HSE06 hybrid DFT gives the (01-1) surface of CuWO4 (P-1) (ending in O over Cu, from the bulk band edges) a surface electron affinity of 3.87 eV.
optB88-vdW gives CaYAuGe (F-43m) a D(E) averaged from about 0.4 eV below to about 0.4 eV above E$_F$ of 0.349 states/eV per atom.
r2SCAN meta-GGA gives Ti$_2$Zn$_2$Al$_7$ (C2/m) an unscreened Drude plasma frequency ħω_p of 4.25 eV, a minimum unscreened plasma energy over polarizations of 3.04 eV, a lowest volume plasmon energy E$_p$ of 15.88 eV, a percentage of solar radiation absorbed by an opaque slab of 40 %, a luminous transmittance of a 10 nm thick film of 18 % and a hyperbolic bandwidth of 0.00 eV.
r2SCAN meta-GGA predicts that CaPt$_2$Ge$_2$ (C2/m) has an unscreened Drude plasma frequency ħω_p of 4.69 eV, a minimum unscreened plasma energy over polarizations of 3.79 eV, a lowest volume plasmon energy E$_p$ of 14.45 eV, a percentage of solar radiation absorbed by an opaque slab of 47 %, a luminous transmittance of a 10 nm thick film of 32 % and a hyperbolic bandwidth of 0.00 eV.
r2SCAN meta-GGA predicts that AuOCl (R-3) has a high-frequency edge of the phonon DOS of 643 cm^-1, a frequency of the highest longitudinal optical (LO) mode at the Γ point of 641 cm^-1, a first moment of the normalized phonon density of states of 277 cm^-1, a Debye temperature from the mean phonon frequency of 531 K, a maximum phonon gap of 159 cm^-1 and a zero-point energy of 51.5 meV/atom.
HSE06 hybrid DFT predicts that BaAg$_2$SnSe$_4$ (P2) (remark: doubtful: the cells may differ in a second way, such as a distortion that only some of them made, so their differences needn't come from the stated change) has a calculated energy gap of 0.29 eV. Experimentally, BaAg2SnSe4 (orthorhombic, I222) has a band gap of 1.42 eV.
PBEsol + spin-orbit coupling gives CsCl-type LuHg (Pm-3m) a superconducting gap Δ of 0.059 meV, a λ$_L$ of 49 nm, a coherence length in the superconducting state of 1500 nm, a phonon-enhanced Sommerfeld coefficient of 4.1 mJ/(K² mol of formula units), a sum of the spin-up and spin-down DOS at the Fermi energy of 0.59 per eV per atom and an unscreened plasma energy ħω_pl of 4.9 eV.
r2SCAN+rVV10 predicts that KTlPbS2 (C2/m) has an effective hole mass parallel to b of 0.15 m_e, a hole band mass in a direction inclined at 3° to [001] of 1.5 m_e and an effective hole mass along a direction tilted 3° from the normal to the b–c plane of 8.3 m_e.
r2SCAN+rVV10 predicts that In8As7P (F-43m) has a root-mean-square displacement of In along one axis at 298 K of 0.113 Å, a root-mean-square displacement of As along one axis at 298 K of 0.105 Å and a root-mean-square displacement of P along one axis at 298 K of 0.102 Å.
r2SCAN meta-GGA gives LaCeSi (I4/mmm) an average La Bader charge of 1.26 e, an average Ce Bader charge of 0.60 e and an average Si Bader charge of -1.87 e.
r2SCAN meta-GGA predicts that Y$_2$RuZn$_{16}$ (R3m) has an average volume per atom of 15.4 Å3/atom.
r2SCAN meta-GGA gives PdRhIrO6 (P-31c) a magnetic polarization J of 0.24 T and a spin polarization at E$_F$ of -86 %.
DD-RSH-CAM predicts that Si on As's site in AgAsTeO6 (P-31c) (remark: further charges may be stable) has an acceptor ionization energy (0/-) of 0.91 eV and a (0/-) defect level below the bottom of the conduction band of 2.91 eV.
HSE06 hybrid DFT gives SrZrSiO$_5$ (C2/c) a calculated energy gap of 6.10 eV.
r2SCAN meta-GGA predicts that ReAgF$_6$ (R-3) (remark: without LO-TO splitting) has a highest phonon wavenumber at q = 0 (without LO–TO splitting) of 668 cm^-1.
r2SCAN+rVV10 gives AlSb (110)/SrNb$_2$O$_6$ (010) a work of separation W$_{sep}$ of 0.62 J/m^2, a minimum atom–atom distance between film and substrate of 1.78 Å and an interface dipole potential of 1.02 eV.